Calculated properties

Q: What does DFT-r2SCAN give for Tl₂Zr₃N₂ (P3̄m1)?
A: The magnetic moment per formula unit is 0.00 μB.